Simulation summary

PBEsol+U run on ErOF (space group Cmme) finished: largest spin moment on one atom = 2.958 μB